crystal & symmetry & method & remark & result \\
\hline
GeHfNbO16SmZr4 & #3 & an optimally tuned hybrid (PBE-based) & 4f levels left out & calculated optimally tuned hybrid-functional separation between the lowest direct gap and the fundamental gap 0.00 eV; tuned short-range exact-exchange admixture 25.4 %; spread of the Wannier function used for tuning 1.00 Å² \\
Hf3O10Sr4 & #139 & an optimally tuned hybrid (PBE-based, with a spin-orbit correction) & - & calculated optimally tuned hybrid-functional separation between the lowest direct gap and the fundamental gap 0.16 eV \\
Cd4Ta2O9 & P-3c1 & an optimally tuned hybrid (PBE-based, with a spin-orbit correction) & - & calculated optimally tuned hybrid-functional separation between the lowest direct gap and the fundamental gap 0.03 eV \\
stannite-type Cu2SiTe4Zn & - & an optimally tuned hybrid (PBE-based, with a spin-orbit correction) & - & calculated optimally tuned hybrid-functional separation between the lowest direct gap and the fundamental gap 0.07 eV \\
CsCuZrSe3 & Cmcm & an optimally tuned hybrid (PBE-based, with a spin-orbit correction) & - & calculated optimally tuned hybrid-functional separation between the lowest direct gap and the fundamental gap 0.00 eV \\